Calculated properties

The (101) surface of Au4Ga3 (space group I4/mmm) (ending in Au over Ga, Au and Ga) was studied in r²SCAN, where its specific surface energy equals 0.8 J/m^2.